DFT results

Calculations on ZnSiTeO6 (P-31c, no. 163) with r²SCAN yield a volume of the unit cell (18 atoms) of 184.1 Å³. With r²SCAN, we obtain for KPtAs (potassium platinum arsenide) (P2_13, no. 198) a unit-cell volume of 299.4 Å³ and a number of formula units Z of 4. With r²SCAN, we obtain for HfB (hafnium monoboride) (Cmcm, no. 63) a conventional cell volume (Z = 4) of 103.2 Å³ and a volume per atom of 12.91 Å³. With LDA, we obtain for NbZrMoHfO8 (P2, no. 3) a conventional cell volume of 158.3 Å³ and a number of atoms in the cell of 12. Calculations on CaAl intermetallic (P6_3/mmc, no. 194) with GGA-PBEsol yield a cell volume of 239.4 Å³ and a number of formula units Z of 4. With r2SCAN+U, we obtain for Nd2Cr3O12 (Pba2) a unit cell volume (Z = 4) of 1102 Å³. With r²SCAN, we obtain for La2MgSiO6 (I4/m, no. 87) a cell volume (20 atoms) of 221.0 Å³. Calculations on Al2GaCo2Mn2SrAs (P4mm, no. 99) with r²SCAN yield a volume of the unit cell (Z = 1) of 147.5 Å³ and a volume per atom of 16.39 Å³.